{"compound": "o-HfO₂", "space_group": "Pca2₁", "system": "complex of a F-for-O substitution and a Mg-for-Hf substitution", "method": "PBE0", "remark": "the host may rearrange around F_O–Mg_Hf(+1); the host may rearrange around Mg_Hf(0)", "complex binding energy for F_O• + Mg_Hf× -> (F_O–Mg_Hf)• (positive if bound) [eV]": 0.68}